First-principles data

| formula | space group | system | functional | remark | result |
|---|---|---|---|---|---|
| 4H-SiC | - | interstitial P, at the defect's most favorable μ limit | r2SCAN with HSE06 band edges | further charges may be stable | formation energy with Fermi level in mid gap 8.64 eV |
| Hf3Zr3CoBi2 | P-62m | -0.5% biaxial strain in the (0001) plane | r²SCAN | - | density of states within about 0.2 eV of the Fermi level 0.698 states/eV per atom; energy relative to the unstrained cell 0.740 meV/atom; mean in-plane stress, positive in tension -1.053 GPa |
| KGaThCl₆ (potassium gallium thorium chloride) | No. 163 | - | r2SCAN+rVV10 | - | mean electron mass 11.00 m_e |
| Sr₂ZnRhO₅ (strontium zinc rhodium oxide) | No. 36 | - | r²SCAN | - | electrons per atom (filled shells, Zn 3d) 9.9; band centre from the valence band top (filled shells, Zn 3d) -5.41 eV; electrons per atom (filled shells, Rh 4d) 7.1; band centre from the valence band top (filled shells, Rh 4d) -3.27 eV; electrons per atom (filled shells, O 2p) 5.1; band centre from the valence band top (filled shells, O 2p) -2.94 eV |
| C₄H₁₄N₂O₁₀S₂V | No. 2 | - | HSE06 | - | calculated least direct gap 4.40 eV |
| β-Al0.75Ga1.25O3/β-Al0.25In0.25Ga1.5O3 on β-Al0.25In0.25Ga1.5O3(010) | - | - | a dielectric-dependent hybrid + spin-orbit coupling | this method failed a lab check: barrier for holes | hole barrier from the first layer into the second 0.009 eV |
| C₁₀H₁₃BrO₄S | No. 2 | - | HSE06 | - | calculated band gap 4.90 eV |
| MgVO₃ (magnesium vanadium oxide) | No. 63 | (111)-oriented surface, O termination above O and MgV, from the bulk band edges | r2SCAN+U | - | surface electron affinity 2.58 eV |
| V₅B₂P | No. 140 | - | r²SCAN | - | nearest neighbours (B–B) 1.86 Å; nearest neighbours (V–B) 2.22 Å; nearest neighbours (V–P) 2.42 Å |
| SrLa₃Mn₃CrO₁₂ | No. 146 | - | r2SCAN + spin-orbit coupling | - | spin magnetisation 0.40 T |
| LiBr(100) [Fm3̄m]/BaS(100) [Fm3̄m] junction | - | - | r2SCAN+rVV10 | - | work of separation 0.458 J/m²; shortest distance across 2.44 Å; interface dipole 1.47 eV |
| Ba₅PtSe₄ (barium platinum selenide) | No. 139 | - | r2SCAN+rVV10 | - | energy above hull 42 meV/atom; cohesive energy 4.85 eV/atom; density 5.64 g/cm³; formation energy with spin-orbit coupling -2.024 eV/atom |
| Rb₃PaNp₃S₈ (rubidium protactinium neptunium sulfide) | No. 166 | - | r2SCAN+rVV10 shifted to the HSE06 gap | - | calculated onset above band gap 0.21 eV; onset of direct absorption at 10 per μm 2.14 eV; direct absorption at 589 nm 6.3 per μm; efficiency of an ideal solar cell 0.5 μm thick by direct absorption 26.9 % |
| Si | - | C at a substitutional site neighboring Te at a substitutional site | HSE06 | - | binding energy (positive if they attract) (C_Si(0) + Te_Si(+1) → C_Si–Te_Si(+1)) 0.52 eV; binding energy (positive if they attract) (C_Si(0) + Te_Si(0) → C_Si–Te_Si(0)) 1.01 eV |
| Na₁₄Cd₂O₉ (sodium cadmium oxide) | No. 147 | O vacancy defect, site at 0 0 0, multiplicity 1, Wyckoff letter a | r2SCAN with HSE06 band edges | further charges may be stable | unpaired electrons (charge +2) 0.00; unpaired electrons (charge +1) 1; unpaired electrons (charge 0) 0.00 |
| Sr-Ag-Sn compound Sr₂Ag₃Sn₆ | No. 189 | - | r²SCAN | - | interband ε2 (3 eV) 16; interband ε2 (5 eV) 3.4 |
| Sr₂TaN₃ (strontium tantalum nitride) | No. 63 | - | r²SCAN | - | mean Bader basin volume (Sr) 17.6 Å³; mean Bader basin volume (Ta) 11.1 Å³; mean Bader basin volume (N) 16.9 Å³ |
| NaInBi | P1 | - | PBEsol | - | density 6.070 g/cm³; mean distance to the nearest neighbour 3.017 Å; lattice constant a 4.651 Å; lattice constant b 5.912 Å; lattice constant c 7.620 Å; mean distance from the Bi site to its first shell of neighbours 3.205 Å |
| CuInTeS | No. 9 | T = 300 K | r2SCAN+rVV10 | - | median free path (heat carriers) 130 nm; median speed (heat carriers) 1.9 km/s; median lifetime (heat carriers) 53 ps |
| ordered BaTe₀.₇₅S₀.₂₅ | No. 47 | - | r2SCAN+rVV10 | - | rms displacement along one axis at 0 K (Ba) 0.042 Å; rms displacement along one axis at 0 K (Te) 0.042 Å; rms displacement along one axis at 0 K (S) 0.064 Å |
| NaPu₅Cl₁₂ (sodium plutonium chloride) | No. 12 | - | r2SCAN+rVV10 | - | mean Bader charge (Na) 0.90 e; mean Bader charge (Pu) 1.70 e; mean Bader charge (Cl) -0.78 e |
| CsHfTe₂ (cesium hafnium telluride) | No. 166 | (112̄0)-oriented surface | r2SCAN+rVV10 | - | work function 2.65 eV |
| Sr₄RhTaO₈ (strontium rhodium tantalum oxide) | No. 65 | (021)-oriented surface, half a layer of Rh termination above O | r²SCAN | - | tensile surface stress averaged over directions -0.2 N/m |
| SrIrO3 | Cmcm | (130) surface | r²SCAN | - | surface energy 1.14 J/m2 |